DFT results

Compound	Symmetry	Functional	Result
CuAl3PN5	C222_1, orthorhombic	r2SCAN meta-GGA	volume of the unit cell 400.8 Å³; number of atoms in the cell 40; volume per atom 10.02 Å³
CdHg3Br8	P-42m	PET-OMAD-S+D3(BJ) (machine-learned potential)	unit cell volume (12 atoms) 363.8 Å³
LaYGaAl	F-43m, cubic	HSE06 hybrid DFT	volume of the unit cell 401.8 Å³; number of formula units Z 4; volume per atom 25.11 Å³
KLuO2	R-3m, rhombohedral	r2SCAN+rVV10	volume of the unit cell (hexagonal axes, 12 atoms) 180.1 Å³; volume per atom 15.01 Å³
TbCo4B	P6/mmm, hexagonal	GGA-PBE	cell volume (Z = 2) 148.4 Å³
Pt7Sb	Fm-3m, cubic	PET-OMat-S (machine-learned potential)	cell volume (32 atoms) 519.7 Å³
WMo5	P4/mmm, tetragonal	DFT-LDA	unit-cell volume (6 atoms) 91.31 Å³
Li4Bi3SbSe8	R-3m, rhombohedral	r2SCAN meta-GGA	unit cell volume (hexagonal axes, 48 atoms) 1157 Å³; volume per atom 24.10 Å³
ScGaO3	P6_3/mmc, hexagonal	GGA-PBEsol	volume of the conventional unit cell (Z = 2) 115.7 Å³
LiAlSi	F-43m	revTPSS	cell volume 206.0 Å³; number of formula units Z 4; volume per atom 17.16 Å³
In2Al2PAs3	Cmmm, orthorhombic	mBEEF	unit cell volume 319.3 Å³; number of atoms in the cell 16; volume per atom 19.96 Å³
triclinic BiTaO4	-	HSE06 hybrid DFT	cell volume (24 atoms) 328.3 Å³
Ac4SeS3Br4	I-42m	PET-OMat-S (machine-learned potential)	unit cell volume 789.5 Å³; number of formula units Z 2
Zr4O	Pm-3m, cubic	GGA-PBEsol	cell volume V 90.89 Å³; number of formula units Z 1
Ga3AlP2As2	Fmm2	HSE06 hybrid DFT	volume of the conventional unit cell (32 atoms) 689.2 Å³
C13H12O2	P-1, triclinic	r2SCAN+rVV10	volume of the conventional unit cell 482.2 Å³; number of formula units Z 2